DFT results

Ag2ZnIn2S5 (Cm), Ge on S's site; r²SCAN, against HSE06's band edges; acceptor energy level EA measured from the top of the valence band 1.17 eV; distance of the deepest charge transition level from the closer band edge 0.07 eV
BaIrCuGa2 (P4/mmm, no. 123); r2SCAN meta-GGA; reflectivity at 450 nm 44 %; reflectivity at 550 nm 40 %; reflectivity at 633 nm 39 %; reflectivity at 650 nm 38 %
beta-GaAlO3, oxygen 1s core state, reference: IrO2, in space group 136; r2SCAN meta-GGA; binding energy relative to the valence band maximum 529.04 eV; core-level shift (CLS) -0.96 eV; core-level shift excluding final-state screening -3.33 eV; screening contribution to the core-level shift 2.37 eV
Ba2Cd(BO3)2 (C2/m, no. 12), T/K = 600; r2SCAN meta-GGA; frequency below which phonons contribute 50% of κL 48 cm-1; frequency below which phonons contribute 90% of κL 235 cm-1
Tl3Pu3HfS8 (R-3m, no. 166); HSE06 hybrid DFT; calculated direct gap Eg^dir 2.05 eV
NaCaSiO3(OH) (P21, no. 4); r2SCAN meta-GGA; hole effective mass at 5° from [101] 3.8 m0; hole effective mass at 4° from [10−1] 6.0 m0; hole effective mass along the b axis 17 m0
SrAlAmO4 (I4mm); r2SCAN meta-GGA; enthalpy of formation -3.2 eV per atom
BaYCuTe2Se (Cmcm, no. 63); r²SCAN+rVV10; energy separation between the two highest valence bands 0.02 eV
rhombohedral GeTe(11-20) on La2Hf2O7(110); r²SCAN+rVV10; interfacial work of separation 0.51 J/m^2; shortest interatomic distance across the interface 1.84 Å; interface dipole potential step ΔV 1.12 eV
Y6BeI12 (R-3, no. 148); HSE06 hybrid DFT; calculated direct gap Eg^dir 1.03 eV
RbK2CdCl5 (Immm, no. 71); r²SCAN+rVV10 shifted to the HSE06 gap; threshold energy for direct absorption of 1 per micrometer 5.37 eV; calculated E_onset − Eg 0.34 eV; threshold energy for direct absorption of 10 per micrometer 6.09 eV; coefficient of direct absorption for 589 nm light 0.00 per μm; maximum theoretical PV efficiency for a 0.5-micrometer-thick absorber (direct absorption only) 0.0 %
Ag2HfS3 (Cmce, no. 64); GW (G0W0 from r²SCAN); calculated band gap Eg 2.0 eV
eskolaite (Cr2O3); HSE06 hybrid DFT (remark: not the ground state); calculated band gap Eg 4.1 eV; vs observed: band gap = 3.3 eV (mostly optical)
Ba2PdAu3Ge4 (P-4m2, no. 115); r2SCAN meta-GGA; imaginary part of the interband dielectric function at 3 eV 8.8; imaginary part of the interband dielectric function at 5 eV 7.1
CsKPoO3 (P-3m1); r²SCAN with spin–orbit coupling; valence-band spin splitting 0.00 meV; valence-band spin-splitting strength αv 0.00 eV Å; spin-orbit-induced spin splitting in the conduction band 0.00 meV; conduction-band spin-splitting coefficient α 0.00 eV Å
YZrFe8B2 (P6/mmm, no. 191); r2SCAN meta-GGA; imaginary part of the interband dielectric function at 0.5 eV 56; imaginary part of the interband dielectric function at 0.75 eV 52; imaginary part of the interband dielectric function at 1 eV 40; imaginary part of the interband dielectric function at 1.25 eV 36; imaginary part of the interband dielectric function at 1.5 eV 28; imaginary part of the interband dielectric function at 2 eV 25